First-principles data

Compound; Symmetry; Method; Remark; Result
TaV3CN3; P4mm; DFT-PBEsol; -; "volume of the unit cell 73.34 Å³; number of formula units Z 1"
ZrNbNiP; P21/m; r²SCAN+rVV10; -; volume of the unit cell (8 atoms) 123.3 Å³
MnCrV₄Nb₂SiB₄; P4/mcc, tetragonal; DFT (r2SCAN); -; "volume of the unit cell 574.1 Å³; number of atoms in the cell 52"
TaTiO₄; I4₁md, tetragonal; r²SCAN+U; -; "volume of the unit cell 274.3 Å³; number of atoms in the cell 24"
L12 trinickel silicide; -; DFT (LDA); -; "volume of the unit cell 40.45 Å³; number of formula units Z 1; volume per atom 10.11 Å³"
VTa₂SiC₄; P3m1, trigonal; MACE-MPA-0 (machine-learned potential); -; volume of the unit cell (Z = 1) 100.2 Å³
CaMg3Mo4O16; C2; DFT-PBEsol; -; "volume of the unit cell 543.7 Å³; number of formula units Z 2"
Pt₂Hf₃Mg; Pmc2₁, orthorhombic; DFT (r2SCAN); -; volume of the unit cell (Z = 2) 238.1 Å³
BiTa(P2O7)2; P21/c; DFT (r2SCAN); -; volume of the unit cell (Z = 2) 614.4 Å³
Ti₂TaZrSi₄; Pmmm, orthorhombic; optB86b-vdW; -; "volume of the unit cell (8 atoms) 125.6 Å³; volume per atom 15.70 Å³"
silver indium telluride (AgInTe₂); C2, monoclinic; SevenNet-0 (machine-learned potential); -; "volume of the unit cell 281.6 Å³; number of formula units Z 2"
Zn₂CuMo; P4/mmm, tetragonal; DFT (LDA); -; "volume of the unit cell 51.34 Å³; number of formula units Z 1"
B1 calcium telluride; -; r²SCAN+rVV10; -; "volume of the unit cell 255.8 Å³; number of atoms in the cell 8"
TiSc₄AsTe₂; P2/m, monoclinic; PET-OMat-S (machine-learned potential); not the ground state; volume of the unit cell (Z = 1) 192.0 Å³
Al₃Tb₅Ca; P6₃/mcm, hexagonal; DFT (r2SCAN); -; volume of the unit cell (Z = 2) 479.9 Å³
FeLuBa₂O₆; Fm-3m, cubic; hybrid DFT (HSE06); not the ground state; volume of the unit cell (Z = 4) 534.1 Å³
Sc₄SbTeSeS; P2/m, monoclinic; hybrid DFT (HSE06); -; volume of the unit cell (Z = 1) 174.4 Å³
TlCo₃N; Pm-3m, cubic; DFT-PBE; -; "volume of the unit cell 58.67 Å³; number of atoms in the cell 5"
P₄S₁₃; P1, triclinic; r²SCAN+D4; -; volume of the unit cell (Z = 1) 482.8 Å³
InNi₂Tb₂; P4/mbm, tetragonal; DFT-PBE; -; "volume of the unit cell 201.6 Å³; number of formula units Z 2"
magnesium metatitanate (MgTiO₃); Imma, orthorhombic; CHGNet 0.3.0 (machine-learned potential); -; "volume of the unit cell 208.6 Å³; number of atoms in the cell 20"
Al₂Ga₂NAs₂P; Pm, monoclinic; PET-MAD-S 1.6 (machine-learned potential); -; volume of the unit cell (8 atoms) 152.0 Å³
CaAl2Si2; P-3m1; DFT-PBE; -; volume of the unit cell (Z = 1) 106.1 Å³
Hg₂Cd₂S₃Se; Amm2, orthorhombic; Stillinger-Weber (force field); -; "volume of the unit cell 410.9 Å³; number of formula units Z 2"
NbMg₅O₆; C2/m, monoclinic; DFT (r2SCAN); doubtful: a missing or small moment may come from starting with too little spin, or none; "volume of the unit cell (Z = 2) 235.0 Å³; volume per atom 9.791 Å³"
A15 triniobium aluminide; Pm-3n, cubic; PET-OMat (a learned potential that was trained on PBE), at its own relaxed structure and not DFT's; -; "volume of the unit cell 141.7 Å³; number of atoms in the cell 8; volume per atom 17.71 Å³"
Rh8Hg2Cd3Sn3; Pm-3m; DFT (r2SCAN); -; "volume of the unit cell (Z = 1) 262.7 Å³; volume per atom 16.42 Å³"
TaNbAsBi; Pc, monoclinic; DFT-PBEsol; -; "volume of the unit cell 158.2 Å³; number of atoms in the cell 8"
TaPO₅; P4/nmm, tetragonal; optB88-vdW; -; "volume of the unit cell 168.6 Å³; number of atoms in the cell 14"
ScYN2; P-3m1; PET-OMAD-S (machine-learned potential); -; "volume of the unit cell (12 atoms) 152.3 Å³; volume per atom 12.69 Å³"
AlIn₃Sb₄; P-43m, cubic; PET-OMAD-S (machine-learned potential); -; "volume of the unit cell 264.6 Å³; number of atoms in the cell 8"
mercurous tungstate (Hg₂WO₄); P2₁/c, monoclinic; hybrid DFT (HSE06); -; "volume of the unit cell 555.0 Å³; number of atoms in the cell 28"